compound; symmetry; functional; remark; result
Ga2Te2ICl; Cm; r2SCAN+rVV10; -; "unit cell volume 409.2 Å³; number of atoms in the cell 12; volume per atom 34.10 Å³"
BiFeO3; R3c; DFT-PBEsol; not the ground state; "unit cell volume (hexagonal axes, Z = 6) 345.5 Å³; volume per atom 11.52 Å³"
TiPdAu6; C2/m; SevenNet-0 (machine-learned potential); -; "cell volume V 277.5 Å³; number of formula units Z 2"
LaRhPtGeSi; P4/nmm; DFT-r2SCAN; -; "unit cell volume (Z = 4) 368.8 Å³; volume per atom 18.44 Å³"
In2GaTe4; P3m1; DFT (LDA); -; "unit cell volume (Z = 1) 227.3 Å³; volume per atom 32.47 Å³"
Li2AcBSe3S; Cm; r2SCAN+D3(BJ)-ATM+SOC; -; "conventional cell volume 333.2 Å³; number of formula units Z 2"
ScAl7; Fm-3m; DFT-r2SCAN; -; unit cell volume (32 atoms) 534.1 Å³
zinc-blende GaN; F-43m; RPBE; -; unit cell volume (Z = 4) 96.28 Å³